Q: What does DFT (r2SCAN) give for SmLiGe (#189)?
A: The mean Bader basin volume (Li) is 3.8 Å³, the mean Bader basin volume (Sm) is 21.5 Å³ and the mean Bader basin volume (Ge) is 39.4 Å³.

Q: What does DFT (r2SCAN) give for AuPd3Sr2 (#166)?
A: The mean Bader basin volume (Sr) is 18.0 Å³, the mean Bader basin volume (Pd) is 21.7 Å³ and the mean Bader basin volume (Au) is 23.8 Å³.

Q: What does r²SCAN+U give for calcite-type vanadium(III) borate (#167)?
A: The mean Bader basin volume (V) is 7.9 Å³, the mean Bader basin volume (B) is 1.4 Å³ and the mean Bader basin volume (O) is 11.9 Å³.

Q: What does DFT (r2SCAN) give for osmium disilicide (#64)?
A: The mean Bader basin volume (Os) is 20.2 Å³ and the mean Bader basin volume (Si) is 11.1 Å³.

Q: What does DFT (r2SCAN) give for Ti6RuBi2 (P-62m)?
A: The mean Bader basin volume (Ti) is 13.2 Å³, the mean Bader basin volume (Ru) is 27.2 Å³ and the mean Bader basin volume (Bi) is 31.2 Å³.

Task: estimate the DFT (r2SCAN) result for niobium monoarsenide (#187).
Answer: mean Bader basin volume (Nb) 15.2 Å³ and mean Bader basin volume (As) 20.0 Å³

Task: estimate the DFT (r2SCAN) result for MnNbP2 (#62).
Answer: mean Bader basin volume (Nb) 13.1 Å³, mean Bader basin volume (Mn) 10.5 Å³ and mean Bader basin volume (P) 17.6 Å³

Task: estimate the DFT (r2SCAN) result for Ti10Si3As3 (#189).
Answer: mean Bader basin volume (Ti) 11.6 Å³, mean Bader basin volume (Si) 22.1 Å³ and mean Bader basin volume (As) 22.2 Å³